DFT results

[GGA-PBE] Cr5Co10In4Bi (R-3m): volume of the unit cell (hexagonal axes) = 814.8 Å³, number of formula units Z = 3
[PET-OMat-S (machine-learned potential)] Ga3Al2P5 (R3m): volume of the conventional unit cell (hexagonal axes) = 626.2 Å³, number of formula units Z = 3, volume per atom = 20.87 Å³
[PET-OMat-S (machine-learned potential)] Mo2WMn6Si3 (C2/m): unit cell volume (Z = 2) = 291.6 Å³
[MACE-MPA-0+D3(BJ) (machine-learned potential)] monoclinic Ti2ZrCaO7 (C2): volume of the conventional unit cell = 314.7 Å³, number of formula units Z = 2
[r²SCAN] tetragonal HgCuBa2O5 (P4/mmm): volume of the unit cell = 138.1 Å³, number of atoms in the cell = 9
[PET-OMAD-S (machine-learned potential)] monoclinic Pb4STeSe2 (P2_1/m): volume of the unit cell = 462.7 Å³, number of formula units Z = 2
[r2SCAN+rVV10] monoclinic IrGd3Te2 (P2_1/m): conventional cell volume (Z = 2) = 331.8 Å³
[r2SCAN+rVV10] monoclinic BiRbO2 (C2/c): unit cell volume = 327.7 Å³, number of atoms in the cell = 16, volume per atom = 20.48 Å³
[BEEF-vdW] orthorhombic KFeO2 (potassium ferrite) (Ima2): cell volume = 266.1 Å³, number of formula units Z = 4
[SevenNet-l3i5+D3(BJ) (machine-learned potential)] MgCd3S2Se2 (Cm): volume of the unit cell = 418.4 Å³, number of formula units Z = 2, volume per atom = 26.15 Å³
[r²SCAN] monoclinic ZrMgPbF8 (C2/c): unit cell volume (44 atoms) = 517.9 Å³
[r²SCAN] Mn2OsBe3 (P63/mmc): unit cell volume = 134.3 Å³, number of atoms in the cell = 12, volume per atom = 11.19 Å³